DFT results

monoclinic NaCrBr₄ (C2/m)
functional: HSE06
maximum absolute local magnetic moment on Cr (atomic-sphere integration): 2.94 μ_B